CsCl-type YCu by PET-OMAD-S (machine-learned potential) → unit cell volume 40.14 Å³, number of atoms in the cell 2
Mo4Cr (I4/m) by r2SCAN → unit cell volume 148.9 Å³, number of atoms in the cell 10
TaRhCoCu (F-43m) by PBEsol → unit cell volume 209.4 Å³, number of formula units Z 4
WAl (P4/mmm) by PBE → conventional cell volume (2 atoms) 31.09 Å³
HgO (P3221) by LDA → unit cell volume (6 atoms) 92.30 Å³
Fe2CoPd (P4/mmm) by PBE → unit-cell volume (4 atoms) 51.10 Å³
Ca3As2O8 (R-3m) by MACE-MPA-0+D3(BJ) (machine-learned potential) → cell volume (hexagonal axes, 39 atoms) 499.2 Å³
Fe2PtPdNi4 (Pmm2) by PBEsol → conventional cell volume (8 atoms) 94.96 Å³